Simulation summary

crystal; space group; case; method; result; experiment
tetragonal V5S4; #87; +1% uniaxial deformation along [001]; PBEsol+DMFT; Sommerfeld constant 19.620 mJ/(mol K²); -
Nb4MoCo3; P4/mmm; -; PBEsol+DMFT; Sommerfeld constant 31.520 mJ/(mol K²); -
trigonal Al3B3P4As2; #156; -; DFT (r2SCAN); "softest optical mode frequency at q = 0 (negative if unstable) 62.86 cm-1; direction-averaged CLTE at 300 K 3.190 ×10⁻⁶ K⁻¹; thermodynamic Grüneisen parameter γ_th at 300 K 0.526; constant-pressure heat capacity at 300 K 228.5 J/(mol K); standard entropy at 298.15 K 231.2 J/(mol K)"; -
cubic NiAlP(1 1 0) surface; #216; d_slab = 3.8 Å; PBEsol+DMFT; Sommerfeld constant 1.968 mJ/(mol K²); -
orthorhombic NbNS; #71; -; PBEsol+DMFT; Sommerfeld constant 2.634 mJ/(mol K²); -
monoclinic Sc2Cr2Si2C; #12; -; DFT (r2SCAN); "ΔE_hull 0.0 meV per atom; E_coh 5.11 eV per atom; DOS at the Fermi level 0.50 per eV per atom; bare linear specific-heat coefficient γ_b 8.33 mJ/(mol K²); ρ 4.29 g/cm^3"; -
PbF4; I4/mmm; -; r²SCAN+rVV10; "vibrational entropy at 50 K 18.5 J/(mol K); vibrational entropy at 100 K 54.0 J/(mol K); vibrational entropy at 200 K 110.5 J/(mol K); vibrational entropy at 298 K 151.0 J/(mol K); vibrational entropy at 600 K 231.5 J/(mol K); vibrational entropy at 1000 K 293.5 J/(mol K)"; -
rhombohedral V2CrMnSi; #160; -; r²SCAN, quasi-harmonic to first order, at constant pressure, with the electrons' part, if any; heat capacity at constant pressure at 300 K (r2SCAN) 110.0 J/(mol K); -
cubic V3Zn3C; #227; -; DFT (r2SCAN); "ΔE_hull 3 meV per atom; E_coh 4.02 eV per atom; DOS at the Fermi level 0.32 per eV per atom; bare linear specific-heat coefficient γ_b 5.18 mJ/(mol K²); ρ 7.03 g/cm^3"; -
monoclinic Ta2TiN3; #8; -; PBEsol+DMFT; Sommerfeld constant 11.214 mJ/(mol K²); -
Sr2Nb2O7; C2/m; -; DFT-PBEsol; "softest optical mode frequency at q = 0 (negative if unstable) 84.75 cm-1; ⟨ε_∞⟩ 3.465; thermodynamic Grüneisen parameter γ_th at 300 K 0.597; constant-pressure heat capacity at 300 K 215.7 J/(mol K); standard entropy at 298.15 K 254.8 J/(mol K); long-wavelength index of refraction (isotropic average) 1.861"; Sr2Nb2O7 (Cmc21): heat capacity = 216.6 J/(mol K) (298.15 K), standard entropy = 238.5 J/(mol K) (298.15 K, low-temperature heat capacity), refractive index = 2.06 (at 589 nm, least principal value)
orthorhombic VMnB3; #63; -; DFT (r2SCAN); "ΔE_hull 0.0 meV per atom; E_coh 5.97 eV per atom; DOS at the Fermi level 0.33 per eV per atom; bare linear specific-heat coefficient γ_b 3.90 mJ/(mol K²); ρ 5.73 g/cm^3"; -